Computed values

Task: estimate the derived from r2SCAN and from the RPA on the volume (on r2SCAN's orbitals) result for Sc5SbS4 (Immm, no. 71).
Answer: shrinkage by the RPA 0.9 %